Simulation summary

formula, symmetry, theory, result
C₅H₉NO₆P₂S, "P1̄, no. 2", r2SCAN+rVV10, energy above hull (E_hull) 131 meV per atom; cohesive energy Ec 4.65 eV per atom; theoretical density 1.98 g/cm3
C₄H₆NiS₆, "P2₁/c, no. 14", r2SCAN+rVV10, energy above hull (E_hull) 114 meV per atom; cohesive energy Ec 4.09 eV per atom; theoretical density 2.07 g/cm3
CsSrNp2O7, C2/m, r2SCAN+U, energy above hull (E_hull) 79 meV per atom; theoretical density 6.74 g/cm3
NiMn₃Sn₂P₆O₂₄, "P1, no. 1", r2SCAN+U, energy above hull (E_hull) 109 meV per atom; theoretical density 3.88 g/cm3; DFT+SOC formation energy -2.180 eV per atom
FeHgTlF₆, "P3̄1c, no. 163", r2SCAN+U, energy above hull (E_hull) 46 meV per atom; theoretical density 5.88 g/cm3; DFT+SOC formation energy -2.100 eV per atom
Hg2CrPaO6, R-3, r2SCAN+U, energy above hull (E_hull) 75 meV per atom; theoretical density 9.93 g/cm3; DFT+SOC formation energy -2.106 eV per atom
Cs2TlCrCl6, Fm-3m, r2SCAN+U+rVV10, energy above hull (E_hull) 6 meV per atom; theoretical density 4.03 g/cm3; DFT+SOC formation energy -1.758 eV per atom
OsLa₆K₂I₁₂, "P2₁/c, no. 14", r2SCAN+rVV10, energy above hull (E_hull) 7 meV per atom; cohesive energy Ec 4.08 eV per atom; theoretical density 4.85 g/cm3; DFT+SOC formation energy -1.531 eV per atom
SnIn₂I₈, "C2/m, no. 12", r2SCAN+rVV10, energy above hull (E_hull) 28 meV per atom; cohesive energy Ec 2.41 eV per atom; theoretical density 4.74 g/cm3; DFT+SOC formation energy -0.548 eV per atom
Cu2FeBr4, I-42m, r2SCAN+U+rVV10, energy above hull (E_hull) 90 meV per atom; theoretical density 4.78 g/cm3
Cd₃LiCsO₄, "Cm, no. 8", r2SCAN meta-GGA, energy above hull (E_hull) 15 meV per atom; cohesive energy Ec 3.23 eV per atom; theoretical density 6.25 g/cm3
MnLuFrSe₃, "Cmcm, no. 63", r2SCAN+rVV10, energy above hull (E_hull) 0.0 meV per atom; theoretical density 6.38 g/cm3; DFT+SOC formation energy -1.630 eV per atom